Calculated properties

| formula | theory | remark | result |
|---|---|---|---|
| LuRh₂(111) deposited on TiW(111) [bcc (111)] | r2SCAN+rVV10 | - | ideal work of separation (W_sep) 5.41 J/m2; shortest interfacial contact distance 2.34 Å; contact potential difference (CPD) 1.91 eV |
| SrAg₅(101̄0) deposited on MgCN₂(112̄0) | r2SCAN+rVV10 | this method failed a lab check: work of separation | ideal work of separation (W_sep) 0.71 J/m2 |
| Ca₂SnO₄(010) deposited on TiO₂(110) (P4₂/mnm) | r2SCAN+rVV10 | - | ideal work of separation (W_sep) 1.39 J/m2; shortest interfacial contact distance 1.79 Å; interface dipole potential step ΔV -2.47 eV |
| Im-3m Nb(111) on Fm-3m Rh(111) | r2SCAN+rVV10 | - | ideal work of separation (W_sep) 4.88 J/m2; shortest interfacial contact distance 2.47 Å; contact potential difference (CPD) -1.31 eV |